Simulation summary

* Ca2Rh3PdGe4 (space group P-4m2, no. 115): r²SCAN E_above_hull 85 meV/atom, cohesive energy per atom 4.76 eV/atom, DOS at the Fermi level 0.62 per eV per atom, Sommerfeld constant without mass enhancement 14.7 mJ/(mol K²), mass density 7.25 g/cm³
* Sc3Ir2Ga (space group P4/mmm, no. 123): r²SCAN E_above_hull 6 meV/atom, cohesive energy per atom 5.83 eV/atom, DOS at the Fermi level 0.39 per eV per atom, Sommerfeld constant without mass enhancement 5.52 mJ/(mol K²), mass density 9.46 g/cm³, DFT+SOC formation energy -0.956 eV/atom
* Pd3PtCu2 (space group Cmmm, no. 65): r²SCAN E_above_hull 30 meV/atom, cohesive energy per atom 4.37 eV/atom, DOS at the Fermi level 1.02 per eV per atom, Sommerfeld constant without mass enhancement 14.46 mJ/(mol K²), mass density 12.73 g/cm³, DFT+SOC formation energy -0.080 eV/atom
* Sc5Sb2Te2 (space group Cmce, no. 64): r²SCAN E_above_hull 90 meV/atom, cohesive energy per atom 4.38 eV/atom, DOS at the Fermi level 0.82 per eV per atom, Sommerfeld constant without mass enhancement 17.46 mJ/(mol K²), mass density 5.62 g/cm³, DFT+SOC formation energy -1.067 eV/atom
* La2AlSi (space group P21/m, no. 11): r²SCAN E_above_hull 0.0 meV/atom, cohesive energy per atom 4.69 eV/atom, DOS at the Fermi level 0.41 per eV per atom, Sommerfeld constant without mass enhancement 3.92 mJ/(mol K²), mass density 4.96 g/cm³
* MgVCo2(110) surface (space group P4/mmm, no. 123), 6.1 Å film: PBEsol+DMFT Sommerfeld coefficient γ 14.756 mJ/(mol K²)
* Ag2ZrIn (space group Fm-3m, no. 225): r²SCAN E_above_hull 60 meV/atom, cohesive energy per atom 3.61 eV/atom, DOS at the Fermi level 0.36 per eV per atom, Sommerfeld constant without mass enhancement 3.40 mJ/(mol K²), mass density 9.08 g/cm³
* Ti5W (space group P-62m): r²SCAN E_above_hull 148 meV/atom, cohesive energy per atom 5.10 eV/atom, DOS at the Fermi level 1.37 per eV per atom, Sommerfeld constant without mass enhancement 19.38 mJ/(mol K²), mass density 6.90 g/cm³, DFT+SOC formation energy 0.135 eV/atom